Calculated properties

Within r2SCAN meta-GGA, Hf₄C₂Bi [R-3m] is found to have a wavelength at the reflectance minimum of 430 nm and a dip reflectance of 32 %.

BaCa₂Cu₂Ge₂ [R-3m] was studied in r2SCAN meta-GGA, where its wavelength at the reflectance minimum equals 390 nm and its dip reflectance equals 39 %.

Within r2SCAN meta-GGA, MgAg2Au [P4/mmm] is found to have a wavelength at the reflectance minimum of 700 nm and a dip reflectance of 82 %.

Mn₂VGa [Fm-3m] was studied in r2SCAN meta-GGA, where its wavelength at the reflectance minimum equals 520 nm and its dip reflectance equals 46 %.

Within r2SCAN meta-GGA, Zn₄GaAl [Pmmm] is found to have a wavelength at the reflectance minimum of 570 nm and a dip reflectance of 76 %.

P₂Te [C2/m] was studied in r2SCAN+rVV10, where its wavelength at the reflectance minimum equals 530 nm and its dip reflectance equals 36 %.

Within r2SCAN meta-GGA, TiTaMo [P3m1] is found to have a wavelength at the reflectance minimum of 480 nm and a dip reflectance of 51 %.

YHf₄Ir₅ [P4/mmm] was studied in r2SCAN meta-GGA, where its wavelength at the reflectance minimum equals 460 nm and its dip reflectance equals 35 %.

Within r2SCAN meta-GGA, K₂Ga₂Sn [I4/mmm] is found to have a wavelength at the reflectance minimum of 520 nm and a dip reflectance of 43 %.

Within r2SCAN meta-GGA, Sc₁₂Ni₆P [Im-3] is found to have a wavelength at the reflectance minimum of 700 nm and a dip reflectance of 48 %.

Within r2SCAN+rVV10, La₂YSe₃ [P-3m1] is found to have a wavelength at the reflectance minimum of 400 nm and a dip reflectance of 7 %.

La₂Zn₃InGa₄ [P-4m2] was studied in r2SCAN meta-GGA, where its wavelength at the reflectance minimum equals 500 nm and its dip reflectance equals 56 %.

Within r2SCAN meta-GGA, Mg₂PtCu [Fm-3m] is found to have a wavelength at the reflectance minimum of 550 nm and a dip reflectance of 61 %.

Within r2SCAN meta-GGA, Y₃Zn₄Sn₄ [Immm] is found to have a wavelength at the reflectance minimum of 500 nm and a dip reflectance of 50 %.

Within r2SCAN meta-GGA, Cu₄Zn₃Al [I4/mmm] is found to have a wavelength at the reflectance minimum of 600 nm and a dip reflectance of 30 %.

ZrAgZn14 [Amm2] was studied in r2SCAN meta-GGA, where its wavelength at the reflectance minimum equals 630 nm and its dip reflectance equals 69 %.